Simulation summary

cubic perovskite magnesium metastannate; DFT-r2SCAN; unit-cell volume (Z = 1): 63.30 Å³